Simulation summary

Within r2SCAN, tetragonal YAgF4 (space group P4/mmm) is found to have a volume of the unit cell of 85.17 Å³ and a number of formula units Z of 1.